Simulation summary

1. In3GaPAs3 (R3m): PET-OMAD-S+D3(BJ) (machine-learned potential) cell volume (hexagonal axes) 609.3 Å³, number of formula units Z 3
2. Br1 Fe1 O1 (Pmmn, orthorhombic): DFT (r2SCAN) cell volume V 111.1 Å³, number of formula units Z 2, volume per atom 18.52 Å³
3. Ge1 Si2 Sn3 (Imm2, orthorhombic): DFT-LDA conventional cell volume (12 atoms) 313.6 Å³
4. Cr3 Pd2 (Fmmm, orthorhombic): DFT (PBEsol) unit cell volume 252.6 Å³, number of formula units Z 4, volume per atom 12.63 Å³
5. Hf1 O8 Si1 Sn2 (C2, monoclinic): vdW-DF cell volume 471.4 Å³, number of atoms in the cell 24
6. Br2 Fr3 H1 (P-3m1, trigonal): DFT (r2SCAN) unit-cell volume (Z = 1) 277.6 Å³, volume per atom 46.27 Å³
7. α-Zr2N2S: r²SCAN+rVV10 unit-cell volume 72.56 Å³, number of formula units Z 1
8. Mg2SnO3 (P2/m): DFT (PBEsol) unit cell volume (12 atoms) 144.7 Å³
9. Ag3 Au2 In1 (P-6m2, hexagonal): SOGGA unit cell volume 104.4 Å³, number of formula units Z 1
10. C16H14O2S (P-1, triclinic): r²SCAN+rVV10 unit cell volume 636.2 Å³, number of formula units Z 2, volume per atom 9.640 Å³
11. S6 Sn2 Ta1 (P-3m1, trigonal): rev-vdW-DF2 cell volume (Z = 1) 195.1 Å³
12. Cd1 I4 Zn1 (Pm, monoclinic): r²SCAN+rVV10 unit cell volume 428.9 Å³, number of formula units Z 2